Ba2Sn (Fm-3m) | HSE06 hybrid DFT | volume of the conventional unit cell 599.9 Å³ | number of atoms in the cell 12
orthorhombic WOI$_{2}$ (Pmmn, no. 59) | HSE06+D3 | volume of the conventional unit cell (24 atoms) 641.5 Å³